{"formula": "Cr₂Te₃", "sg": "R3̄", "xc": "PBEsol+SOC", "net magnetic moment [μB/formula unit]": 6.08}
{"formula": "Sr₃YScAs₄", "sg": "Pnma", "xc": "DFT-r2SCAN", "magnetic moment [μB per formula unit]": 0.00}